Calculated properties

compound; symmetry; functional; result; experimental value
Ba₂PaS₅H; Cmc2₁; r2SCAN+rVV10 shifted to the HSE06 gap; "n (E ∥ a, λ = 589 nm) 2.57; RI at 589 nm (along b) 2.63; n_c(589 nm) 2.37"; -
ordered K₀.₈Na₀.₂H; R3̄m; r2SCAN shifted to the HSE06 gap; "index of refraction at 589 nm for light polarized perpendicular to the c-axis 1.65; n_c(589 nm) 1.64"; -
SrLi₂PH; Cmcm; r2SCAN shifted to the HSE06 gap; "n (E ∥ a, λ = 589 nm) 2.60; RI at 589 nm (along b) 2.74; n_c(589 nm) 2.76"; -
C-type VP₃O₉; Cc; r2SCAN+U shifted to the HSE06 gap; "RI at 589 nm (along b) 1.64; n_c(589 nm) 1.66; RI (589 nm, ⊥ bc plane) 1.67"; -
TiCoKSe₃; P2₁/m; r2SCAN shifted to the HSE06 gap; "index of refraction at 5° to the a-axis for a wavelength of 589 nm 2.76; refractive index n for 589 nm light polarised almost normal to the a–b plane 3.43; RI at 589 nm (along b) 3.26"; -
C15H15N3O5S; P-1; r2SCAN+rVV10 shifted to the HSE06 gap; "index of refraction at 53° to the a-axis for a wavelength of 589 nm 1.66; real part of the refractive index at 589 nm with the electric field 28° off the b axis 1.76; refractive index at 589 nm at 34° to the c axis 1.97"; -
RhBa₃O₅; P4/mbm; r2SCAN shifted to the HSE06 gap; "index of refraction at 589 nm for light polarized perpendicular to the c-axis 2.20; n_c(589 nm) 2.63"; -
Ga2TeSeS; Cc; r2SCAN+rVV10 shifted to the HSE06 gap; "RI at 589 nm (almost normal to the bc plane) 2.81; RI at 589 nm (along b) 2.82; refractive index at 589 nm at 10° to the c axis 2.91"; -
PbAgNa₂F₈; Cmmm; r2SCAN shifted to the HSE06 gap; "n (E ∥ a, λ = 589 nm) 1.70; RI at 589 nm (along b) 1.48; n_c(589 nm) 1.56"; -
Rb₅CmO₄; Pmmn; r2SCAN+rVV10 shifted to the HSE06 gap; "n (E ∥ a, λ = 589 nm) 1.78; RI at 589 nm (along b) 1.78; n_c(589 nm) 1.76"; -
SnAg₂BaSe₂S₂; C2; r2SCAN+rVV10 shifted to the HSE06 gap; "RI at 589 nm (along b) 2.64; index of refraction at 16° to the a-axis for a wavelength of 589 nm 2.87; refractive index at 589 nm at 27° to the c axis 2.92"; -
FeCd₆O₈; I4/mmm; r2SCAN+U shifted to the HSE06 gap; "index of refraction at 589 nm for light polarized perpendicular to the c-axis 2.58; n_c(589 nm) 2.18"; -
RbK(NO3)2; C2/c; r2SCAN shifted to the HSE06 gap; "refractive index at 589 nm at 31° to the c axis 1.36; RI at 589 nm (along b) 1.59; index of refraction at 51° to the a-axis for a wavelength of 589 nm 1.61"; -
C₇H₁₉IN₂; P2₁; r2SCAN+rVV10 shifted to the HSE06 gap; "refractive index at 589 nm at 22° to the c axis 1.66; index of refraction at 14° to the a-axis for a wavelength of 589 nm 1.67; RI at 589 nm (along b) 1.68"; -
VNbPbO₆; P3; r2SCAN shifted to the HSE06 gap; "index of refraction at 589 nm for light polarized perpendicular to the c-axis 2.52; n_c(589 nm) 2.30"; -
BaP₂; C2/m; r2SCAN+rVV10 shifted to the HSE06 gap; "refractive index at 589 nm at 11° to the c axis 1.42; RI at 589 nm (along b) 2.41; index of refraction at 22° to the a-axis for a wavelength of 589 nm 2.55"; -
IrNiSe₆; P1̄; r2SCAN shifted to the HSE06 gap; "refractive index at 589 nm at 36° to the c axis 3.16; index of refraction at 17° to the a-axis for a wavelength of 589 nm 4.31; real part of the refractive index at 589 nm with the electric field 19° off the b axis 4.41"; -
AgFe3(SO4)2(OH)6; R-3m; r2SCAN+U shifted to the HSE06 gap; "index of refraction at 589 nm for light polarized perpendicular to the c-axis 1.86; n_c(589 nm) 1.82"; refractive index 1.882 (argentojarosite, at 589 nm, in the basal plane), refractive index 1.785 (argentojarosite, at 589 nm, along c)
C₁₆H₁₄CoN₈; P2₁/c; r2SCAN+rVV10 shifted to the HSE06 gap; "index of refraction at 15° to the a-axis for a wavelength of 589 nm 1.67; RI at 589 nm (along b) 1.68; refractive index at 589 nm at 26° to the c axis 1.76"; -
LiScI₄O₁₂; P1̄; r2SCAN+rVV10 shifted to the HSE06 gap; "index of refraction at 31° to the a-axis for a wavelength of 589 nm 1.96; refractive index at 589 nm at 32° to the c axis 2.05; real part of the refractive index at 589 nm with the electric field 7° off the b axis 2.16"; -
Bi₂Ba₃Na₃As; P6̄2m; r2SCAN shifted to the HSE06 gap + SOC; "index of refraction at 589 nm for light polarized perpendicular to the c-axis 3.73; n_c(589 nm) 3.43"; -
C₃₅H₃₈O₅; P1; r2SCAN+rVV10 shifted to the HSE06 gap; "refractive index at 589 nm at 42° to the c axis 1.70; n (E ∥ a, λ = 589 nm) 1.75; real part of the refractive index at 589 nm with the electric field 46° off the b axis 1.85"; -
FeB₃F₁₂; P6₃/m; r2SCAN+U+rVV10 shifted to the HSE06 gap; "index of refraction at 589 nm for light polarized perpendicular to the c-axis 1.46; n_c(589 nm) 1.49"; -
UPaBaO₆; P3̄1c; r2SCAN shifted to the HSE06 gap; "index of refraction at 589 nm for light polarized perpendicular to the c-axis 1.96; n_c(589 nm) 1.78"; -
ordered Cs₀.₂₅Rb₀.₂₅Na₀.₅I; P2/m; r2SCAN+rVV10 shifted to the HSE06 gap; "RI at 589 nm (along b) 1.82; n (E ∥ a, λ = 589 nm) 1.82; index of refraction at 589 nm for light polarized perpendicular to the ab-plane 1.83"; -
ordered Sr₀.₅Ca₃.₅Mn₃TiO₁₂; Amm2; r2SCAN+U shifted to the HSE06 gap; "n (E ∥ a, λ = 589 nm) 2.77; RI at 589 nm (along b) 2.68; n_c(589 nm) 2.72"; -
SrLiBrCl₂; P2₁/m; r2SCAN+rVV10 shifted to the HSE06 gap; "refractive index at 589 nm at 24° to the c axis 1.69; RI at 589 nm (along b) 1.71; index of refraction at 38° to the a-axis for a wavelength of 589 nm 1.71"; -
PbBaCs₂Sb₂; Pmc2₁; r2SCAN+rVV10 shifted to the HSE06 gap; "n (E ∥ a, λ = 589 nm) 3.96; RI at 589 nm (along b) 3.94; n_c(589 nm) 3.66"; -
Al₂MgGeO₆; C2/c; r2SCAN shifted to the HSE06 gap; "index of refraction at 3° to the a-axis for a wavelength of 589 nm 1.67; RI at 589 nm (along b) 1.68; refractive index n for 589 nm light polarised almost normal to the a–b plane 1.73"; -
Ta₂Ba₂TeO₁₀; Pbca; r2SCAN shifted to the HSE06 gap; "n (E ∥ a, λ = 589 nm) 1.96; RI at 589 nm (along b) 1.96; n_c(589 nm) 1.91"; -
C₁₂H₁₅BrN₂O₂; P2₁/m; r2SCAN+rVV10 shifted to the HSE06 gap; "RI at 589 nm (along b) 1.63; refractive index at 589 nm at 12° to the c axis 1.78; index of refraction at 21° to the a-axis for a wavelength of 589 nm 1.94"; -
K2GaTiCl6; P-1; r2SCAN+U+rVV10 shifted to the HSE06 gap; "real part of the refractive index at 589 nm with the electric field 14° off the b axis 1.91; RI at 589 nm (almost normal to the bc plane) 1.94; refractive index at 589 nm at 39° to the c axis 1.95"; -